Simulation summary

[r2SCAN meta-GGA] Mg6GaSn2 (space group Immm): elastic shear modulus = 30.3 GPa, elastic modulus = 74.4 GPa, Poisson ratio (ν) = 0.23, ρ = 3.39 g/cm3, B = 45.7 GPa, elastic anisotropy index Aᵁ = 0.09
[r2SCAN meta-GGA] D019 CrCo3 (space group P63/mmc): elastic shear modulus = 118 GPa, elastic modulus = 287 GPa, Poisson ratio (ν) = 0.22, ρ = 8.57 g/cm3, B = 168 GPa, elastic anisotropy index Aᵁ = 0.13
[r2SCAN meta-GGA] Sm3Ru2Ge2 (space group Pbcm): elastic shear modulus = 40.6 GPa, elastic modulus = 107 GPa, Poisson ratio (ν) = 0.32, ρ = 8.82 g/cm3, B = 100 GPa, elastic anisotropy index Aᵁ = 0.32
[r²SCAN+U] delafossite CuFeO2: elastic shear modulus = 53 GPa, elastic modulus = 142 GPa
[r2SCAN meta-GGA] SrPt3 (space group R-3m): elastic shear modulus = 62.2 GPa, elastic modulus = 164 GPa, Poisson ratio (ν) = 0.32, ρ = 14.5 g/cm3, B = 150 GPa, elastic anisotropy index Aᵁ = 0.23
[r2SCAN meta-GGA] Co4Rh4IrBe3 (space group P4/mmm): elastic shear modulus = 103 GPa, elastic modulus = 269 GPa
[r²SCAN+rVV10] Rb2CuVS4 (space group Fddd): elastic shear modulus = 11.5 GPa, elastic modulus = 29.9 GPa, Poisson ratio (ν) = 0.30, ρ = 3.32 g/cm3, B = 22.7 GPa, elastic anisotropy index Aᵁ = 3.0
[r2SCAN meta-GGA] BaPt2In5 (space group Immm): elastic shear modulus = 34 GPa, elastic modulus = 87 GPa
[r2SCAN meta-GGA] Y3AlO6 (space group Cmc21): elastic shear modulus = 71 GPa, elastic modulus = 184 GPa
[r2SCAN meta-GGA] Cs2In2(Te4O10)(TeO3)2 (space group P-1): elastic shear modulus = 18 GPa, elastic modulus = 47 GPa
[r2SCAN meta-GGA] GaGeO3 (space group P-31m): elastic shear modulus = 64 GPa, elastic modulus = 165 GPa
[r2SCAN meta-GGA] antiperovskite Mn3AgN (space group Pm-3m): elastic shear modulus = 88.9 GPa, elastic modulus = 218 GPa, Poisson ratio (ν) = 0.23, ρ = 7.31 g/cm3, B = 133 GPa, elastic anisotropy index Aᵁ = 0.00